Simulation summary

compound, theory, remark, diffuson thermal conductivity (Allen-Feldman) at room temperature [W/(m·K)], thermal diffusivity a (T = 300 K) [mm²/s]
amorphous Si54H46 at 1.704 g/cm³, r²SCAN+rVV10, a learned potential made the glass; this method failed its lab check; its conductivities tend to be low, 0.412, 0.253
"amorphous Al₂O₃–SrO–HfO₂–SiO₂ (47.1 mol% Al₂O₃, 32.4 mol% SrO, 10.3 mol% HfO₂, 10.3 mol% SiO₂)", r²SCAN+rVV10, a learned potential made the glass; this method failed its lab check; its conductivities tend to be low, 0.877, 0.402
amorphous C₉₁H₉ (mass density 2.639 g cm⁻³), r²SCAN+rVV10, a learned potential made the glass; this method failed its lab check; its conductivities tend to be low, 1.88, 0.974
amorphous Ge₇Te₃₁Se₆₂ (at.%), r²SCAN+rVV10, a learned potential made the glass; this method failed its lab check; its conductivities tend to be low, 0.134, 0.108
amorphous In42Si30Mg14Zn14 oxide, r²SCAN+rVV10, a learned potential made the glass; this method failed its lab check; its conductivities tend to be low, 0.679, 0.290
amorphous As33Se67, r²SCAN+rVV10, a learned potential made the glass; this method failed its lab check; its conductivities tend to be low, 0.154, 0.114
"amorphous TiO₂–Ga₂O₃–SiO₂ (62.4 mol% TiO₂, 17.6 mol% Ga₂O₃, 20 mol% SiO₂)", r²SCAN+rVV10, a learned potential made the glass; this method failed its lab check; its conductivities tend to be low, 0.944, 0.395
amorphous HfSiO4, r²SCAN+rVV10, a learned potential made the glass; this method failed its lab check; its conductivities tend to be low, 0.585, 0.288